DFT results

Cu2 Hg1 S2 Sn1 Te2 (Fmm2, #42) was studied in r2SCAN+rVV10, where its states at the Fermi level per eV per atom of its element (Cu 3d) equals 0.041, its states at the Fermi level per eV per atom of its element (Hg 5d) equals 0.003, its states at the Fermi level per eV per atom of its element (Sn 5s) equals 0.008, its states at the Fermi level per eV per atom of its element (Sn 5p) equals 0.005, its states at the Fermi level per eV per atom of its element (Te 5s) equals 0.00 and its states at the Fermi level per eV per atom of its element (Te 5p) equals 0.067.

F on Te's site in Cu2MgSnTe4 (I-4) (in the growth that favours it most) was studied in r2SCAN+rVV10 with HSE06 band edges (remark: further charges may be stable), where its formation energy with Fermi level at valence band top (charge +1) equals 2.08 eV, its formation energy with Fermi level at valence band top (charge 0) equals 2.43 eV and its formation energy with Fermi level at valence band top (charge -1) equals 2.67 eV.

C2 S1 Y6 (C2/m, #12) was studied in r²SCAN, where its states at the Fermi level equals 0.54 per eV per atom.

Within r²SCAN, B2 Pd5(1 0 0) surface (C2/c, #15) (top layer Pd, then B) is found to have an outer atoms move out from slab middle (Pd) of -0.08 Å.

H2 S1 Se3 V2 (Cm, #8) was studied in r2SCAN+D3(BJ), where its energy of formation equals -0.65 eV per atom.

Within r²SCAN, B2 Ca1 Hf1 O6 (R-3, #148) (at 300 K) is found to have a lattice thermal conductivity (a) of 7.8 W/(m K), a lattice thermal conductivity (b) of 7.8 W/(m K) and a lattice thermal conductivity (c) of 4.7 W/(m K).

Within r2SCAN+rVV10, Br2 Cl4 Cs2 Po1 (I4/mmm, #139) is found to have a mean electron mass of 0.57 electron masses.

Within the study of a defect in DD-RSH-CAM (with r2SCAN's lattice and size correction), a H interstitial (H_i) in F2 O3 P1 Y3 Zn1 (R-3m, #166) is found to have a defect's donor level by DD-RSH-CAM, below the conduction-band bottom of 2.15 eV, a defect's acceptor level by DD-RSH-CAM, above the valence-band top of 0.53 eV, a defect's deepest level by DD-RSH-CAM, from the nearer band edge of 0.53 eV and a formation energy of interstitial H⁺ at the valence-band top, from H2 gas, by DD-RSH-CAM of 1.06 eV.